First-principles data

α-Li3BN2 was studied in r²SCAN+rVV10, where its cell volume equals 110.2 Å³, its number of atoms in the cell equals 12 and its volume per atom equals 9.180 Å³.
cubic Ba4Pd3 (I-43d) was studied in r²SCAN, where its cell volume (Z = 4) equals 945.8 Å³ and its volume per atom equals 33.78 Å³.
Within HSEsol, monoclinic BaAg16In16Se16S15 (P2) is found to have a cell volume (64 atoms) of 1652 Å³.
Within MACE-MPA-0 (machine-learned potential), monoclinic LaRuGe2 (P2_1/m) is found to have a cell volume of 167.0 Å³ and a number of formula units Z of 2.
Within PBE, Hf2TiSi3C6 (Cm) is found to have a cell volume of 306.6 Å³ and a number of atoms in the cell of 24.
orthorhombic B4NAs3 (Pmm2) was studied in PBE, where its cell volume equals 94.21 Å³, its number of formula units Z equals 1 and its volume per atom equals 11.78 Å³.
Within HSE06, orthorhombic MgAl2Se4 (Aem2) is found to have a cell volume (28 atoms) of 714.3 Å³ and a volume per atom of 25.51 Å³.
hexagonal Li2RuSi3 (P6_3/mmc) was studied in r²SCAN, where its cell volume (12 atoms) equals 169.8 Å³ and its volume per atom equals 14.15 Å³.
Within r²SCAN, trigonal Ti3Te2O12 (P312) is found to have a cell volume of 194.3 Å³ and a number of atoms in the cell of 17.
Within vdW-DF3-opt2, orthorhombic GaInAs2 (Pmc2_1) is found to have a cell volume of 207.9 Å³ and a number of atoms in the cell of 8.
Ba2Rh2Ga (R-3m) was studied in SevenNet-0 (machine-learned potential), where its cell volume (hexagonal axes, 15 atoms) equals 525.7 Å³ and its volume per atom equals 35.05 Å³.
Within r²SCAN, tetragonal KNaCaCuO2 (I-4m2) is found to have a cell volume (12 atoms) of 202.8 Å³.